Computed values

| Compound | Space group | System | Method | Result |
|---|---|---|---|---|
| triclinic C₁₆H₁₂F₃NO₃ | #2 | - | r²SCAN+rVV10 | hole eff. mass (4° from a) 6.7 m0; effective mass of holes at 6° to the b-axis 31 m0 |
| triclinic C₁₂H₉NO₄S₂ | #2 | - | r²SCAN+rVV10 | E_hull 294 meV/atom; E_coh per atom 5.05 eV atom⁻¹; ρ 1.70 g cm⁻³ |
| tetragonal In₅RhSc | #123 | - | PET-OMAD-S (machine-learned potential) | elastic stiffness c44 36.70 GPa; Voigt-Reuss-Hill Poisson ratio ν_VRH 0.315; polycrystalline longitudinal elastic wave velocity vl 3.938 km/s; transverse acoustic velocity vT in polycrystalline form 2.048 km/s; Debye temperature from elastic constants 246.2 K |
| hexagonal Zr₂CSb | #194 | - | r²SCAN | incompressibility 143 GPa |
| trigonal MoSeS | #164 | S-site C | r²SCAN+rVV10, against HSE06's band edges | acceptor level above the VBM 0.87 eV; depth ΔE of the deepest defect level from the closer of Ec and Ev 0.42 eV; photon energy ħω_max at the maximum of the defect emission band 0.85 eV; classical capture barrier height in the configuration coordinate diagram 6.62 eV |
| cubic Cr₄AlCoS₈ | #216 | - | r²SCAN and HSE06 | ε_inf 9.41; ε_ion 2.72; index of refraction 3.07; birefringence δ 0.000; sub-gap reflectivity R 0.258; electronic polarizability volume 43.2 Å³ per formula unit |
| tetragonal PtPdSrSi₂ | #119 | - | r²SCAN | N(EF) including spin-orbit coupling 0.51 per eV per atom |
| tetragonal Ac₂CaO₄ | #139 | - | HSE | lowest optical-branch frequency at the BZ center (negative for an imaginary mode) -123.4 cm⁻¹ |